Calculated properties

DFT (r2SCAN) predicts that TiMn3Ga2C2 (P3m1) has a Ga 4p PDOS per atom integrated over occupied states of 2.3, a DOS-weighted average of E − E$_{F}$ over occupied Ga 4p states of -3.60 eV, a C 2p PDOS per atom integrated over occupied states of 3.4 and a DOS-weighted average of E − E$_{F}$ over occupied C 2p states of -5.02 eV.
HISS gives MgPb2SnS4 (P2/m) a cell volume per atom of 24 Å³/atom.